First-principles data

Calculations on LuBrI$_2$ [P2$_1$/m] with GGA-PBEsol yield a cell volume of 294.2 Å³ and a number of formula units Z of 2. Calculations on K$_2$MgSnI$_6$ [P312] with r²SCAN+rVV10 yield a cell volume (Z = 1) of 410.6 Å³. Calculations on Mg$_2$NbN$_3$ [C2/c] with revM06 yield a cell volume (24 atoms) of 290.1 Å³ and a volume per atom of 12.09 Å³. Calculations on Cd$_5$ZnSTe$_5$ [P3m1] with PET-OMat-S+D3(BJ) (machine-learned potential) yield a cell volume of 383.0 Å³ and a number of atoms in the cell of 12. Calculations on Ti2CSb [R-3m] with r²SCAN+rVV10 yield a cell volume (hexagonal axes, Z = 3) of 180.7 Å³ and a volume per atom of 15.06 Å³. Calculations on Zn$_2$InN [Pmc2$_1$] with r²SCAN yield a cell volume of 1230 Å³ and a number of atoms in the cell of 80. Calculations on Al$_3$PAs$_2$ [P3m1] with SevenNet-0 (machine-learned potential) yield a cell volume (Z = 1) of 135.4 Å³. Calculations on AgCu$_2$Br$_4$ [I-4] with GGA-PBEsol yield a cell volume (14 atoms) of 359.9 Å³. Calculations on Ag16Cu8PdO4(PO4)7 [P1] with r²SCAN yield a cell volume (Z = 1) of 819.8 Å³. With r²SCAN+rVV10, we obtain for Hf$_2$MoPd [Fm-3m] a cell volume of 282.2 Å³ and a number of atoms in the cell of 16. Calculations on Mo$_3$Co$_2$Ni [P-6m2] with SevenNet-0 (machine-learned potential) yield a cell volume (6 atoms) of 80.10 Å³. With GGA-PBEsol, we obtain for CsAgO [I4/mmm] a cell volume (24 atoms) of 630.5 Å³.